Formula, Space group, Case, Theory, Result
LaBi2Cu2O4S2, I4/mmm, -, r2SCAN+rVV10, average volume per atom 16.5 Å³/atom
Cu5SiSb, P4/mmm, -, r2SCAN, EFG tensor eigenvalue V_zz for Si 3.41 ×10²¹ V/m²; EFG asymmetry parameter η at the Si site 0.00; EFG tensor eigenvalue V_zz for Sb -13.0 ×10²¹ V/m²; EFG asymmetry parameter η at the Sb site 0.00; magnitude of e²qQ/h at the Sb site 170 MHz; highest nuclear quadrupole resonance frequency of antimony 51.1 MHz
MnNi2In3, P4/mmm, at 6 gigapascals, PET-OMat-S (machine-learned potential), average volume per atom 15.0 Å³/atom
TaNi7P2, I4/mmm, -, r2SCAN, "ħω_p (intraband, unscreened) 3.41 eV; lowest of the three principal unscreened plasma energies 2.31 eV; lowest volume plasmon energy E_p 20.03 eV; plasmonic FOM (−Re ε/Im ε) at 633 nm 0.19; solar energy absorption of an opaque layer 41 %; visible light transmittance of a 10 nm film 22 %"
BaAl5(11-22) slab, P6/mmm, -, r2SCAN+rVV10, specific surface energy 0.97 J/m²
CrZrSnO6, P4_2nm, tin-119 Mössbauer spectra, r2SCAN, tin isomer shift referenced to SnO2 or CaSnO3 0.12 mm/s; quadrupole splitting ΔE_Q of Sn -0.47 mm/s; EFG tensor eigenvalue V_zz for Sn 5.69 ×10²¹ V/m²; EFG asymmetry parameter η at the Sn site 0.08
SrRhNpO6, P-31c, -, r2SCAN, EFG tensor eigenvalue V_zz for O 6.94 ×10²¹ V/m²; EFG asymmetry parameter η at the O site 0.61; magnitude of e²qQ/h at the O site 4.30 MHz; highest nuclear quadrupole resonance frequency of oxygen 1.21 MHz
La2Al3Sn3, Pmmm, -, r2SCAN, interband ε_2 at 0.5 eV 71; interband ε_2 at 0.75 eV 57; interband ε_2 at 1 eV 51; interband ε_2 at 1.25 eV 40; interband ε_2 at 1.5 eV 34; interband ε_2 at 2 eV 20
ZnMn3Fe8O16, R3m, -, r2SCAN+U, E above hull 0.0 meV atom⁻¹; crystallographic density D_x 5.02 g/cc
CaCuPu2O8, Cmmm, -, r2SCAN+U, Cu 3d orbital occupancy per atom 9.2; occupied Cu 3d band centre relative to the VBM -2.03 eV; Pu 6d orbital occupancy per atom 1.5; occupied Pu 6d band centre relative to the VBM -3.72 eV; Pu 5f orbital occupancy per atom 4.7; occupied Pu 5f band centre relative to the VBM -1.98 eV
Ba3Pd4In2, C2/m, -, r2SCAN, reflectance (λ = 450 nm) 43 %; reflectance (λ = 550 nm) 48 %; reflectance (λ = 633 nm) 51 %; reflectance (λ = 650 nm) 52 %
AgPS, Pnma, (001) plane strained biaxially by -2.4%, PBEsol, DOS within ~0.4 eV of E_F 0.061 states/eV per atom; elastic strain energy 6.347 meV atom⁻¹; mean in-plane stress σ_∥ (positive = tensile) -2.152 GPa
BaTeSe2, P2/m, -, r2SCAN + SOC, SOC-corrected r2SCAN band gap 0.41 eV
La5Te5S, C2/m, -, r2SCAN+rVV10, volume-normalized absorption cross section of a small nanosphere in water (400–700 nm) 8.4 μm²/μm³; volume-normalized absorption cross section of a small nanosphere in water (700–1350 nm) 17 μm²/μm³
Bi6Se4S2Te3, P-1, -, PET-MAD-S 1.6+D3(BJ) (machine-learned potential), shear modulus (VRH average) 17.92 GPa; aggregate Young's modulus Y (VRH) 45.71 GPa; relative energy E_rel (reference: Cm ordering) 0.347 meV atom⁻¹; VRH Poisson's ratio 0.275
Ca4PtZn3, Pmm2, -, r2SCAN, plasma frequency 3.93 eV; rms band velocity at the Fermi level 4.68 ×10⁵ m/s; bulk resistivity × electron mean free path 16.6 ×10⁻¹⁶ Ω m²; lowest Drude plasma frequency 2.79 eV; largest principal plasma frequency 4.89 eV; ρ × λ (best axis) 11.3 ×10⁻¹⁶ Ω m²